* B6 Cr3 Mo2 W1 (C2, #5): DFT (PBEsol) unit-cell volume 221.6 Å³, number of formula units Z 2, volume per atom 9.233 Å³
* As1 Bi1 Na2 Zn2 (P-4m2, #115): SevenNet-l3i5 (machine-learned potential) unit-cell volume (Z = 1) 147.0 Å³
* As1 Cu1 Se1 (Pbcn, #60): DFT (PBEsol) unit-cell volume 1509 Å³, number of atoms in the cell 72
* Bi3 S6 Sb1 (R-3m, #166): r2SCAN+rVV10 unit-cell volume (hexagonal axes) 1545 Å³, number of formula units Z 6, volume per atom 25.75 Å³
* Sb1 U1 (Fm-3m, #225): DFT (PBEsol) unit-cell volume 226.0 Å³, number of atoms in the cell 8, volume per atom 28.25 Å³
* ordered InP0.8Sb0.2 (Imm2, #44): DFT (PBEsol) unit-cell volume (20 atoms) 540.6 Å³
* ScYN2 (Pmmn): DFT (PBEsol) unit-cell volume (Z = 2) 101.9 Å³, volume per atom 12.74 Å³
* Al1 H1 O2 (R3m, #160): DFT (PBEsol) unit-cell volume (hexagonal axes, Z = 3) 92.95 Å³
* Ge1 Ta1 (I41md, #109): HSE12s unit-cell volume (Z = 4) 141.7 Å³, volume per atom 17.71 Å³
* Be1 H2 (I-4m2, #119): DFT (r2SCAN) unit-cell volume 206.4 Å³, number of atoms in the cell 24
* K1 S1 Sc1 Se1 (P3m1, #156): DFT (r2SCAN) unit-cell volume 107.1 Å³, number of formula units Z 1, volume per atom 26.76 Å³
* Br4 Ga1 Hg2 K1 (Fddd, #70): r2SCAN+rVV10 unit-cell volume 2388 Å³, number of atoms in the cell 64
* LiVSi2O6 clinopyroxene (C2/c, #15): r2SCAN+U+rVV10 unit-cell volume 411.6 Å³, number of formula units Z 4, volume per atom 10.29 Å³
* B4 W1 Y1 (Cmmm, #65): r2SCAN+rVV10 unit-cell volume 253.4 Å³, number of atoms in the cell 24
* NbMo2CN2 (P-6m2): DFT (PBEsol) unit-cell volume 61.27 Å³, number of formula units Z 1, volume per atom 10.21 Å³
* GaB4P5 (R3m): hybrid DFT (HSE06) unit-cell volume (hexagonal axes) 393.8 Å³, number of formula units Z 3, volume per atom 13.13 Å³
* Co1 Fe1 Mn1 Ni5 (P4/mmm, #123): DFT (PBEsol) unit-cell volume (Z = 1) 85.36 Å³
* Ba1 Fe1 Na2 O8 V2 (P-3m1, #164): r2SCAN+U unit-cell volume 191.9 Å³, number of formula units Z 1
* HgZnTe2 (P-4m2): MACE-MPA-0 (machine-learned potential) unit-cell volume (4 atoms) 133.3 Å³
* ordered Ge0.25Si0.75O2 (P312, #149): MACE-MPA-0 (machine-learned potential) unit-cell volume 402.1 Å³, number of atoms in the cell 24
* Mg3 O4 Zn1 (P2/m, #10): DFT (PBE) unit-cell volume 156.2 Å³, number of formula units Z 2
* HfSiSe (P4/nmm): DFT (r2SCAN) unit-cell volume (6 atoms) 115.2 Å³, volume per atom 19.20 Å³
* Ga1 Ti1 Zr2 (P4/mmm, #123): SCAN+rVV10 unit-cell volume (Z = 1) 75.38 Å³
* As1 Mn1 Ni1 (P-62m, #189): DFT (PBE) unit-cell volume (9 atoms) 119.7 Å³, volume per atom 13.30 Å³